According to hybrid DFT (HSE06), NaHoHf2O6 in Imm2 has a cell volume V of 254.6 Å³ and a number of atoms in the cell of 20. According to WC, Au7Si in Fm-3m has a cell volume V (Z = 4) of 550.7 Å³ and a volume per atom of 17.21 Å³. According to SevenNet-0 (machine-learned potential), LiNbO3-type ZnSnO3 in R3c has a cell volume V (hexagonal axes, 30 atoms) of 352.5 Å³. According to DFT (r2SCAN), YBi7Zn16V8O48 in P1, no. 1 has a cell volume V of 1031 Å³ and a number of atoms in the cell of 80.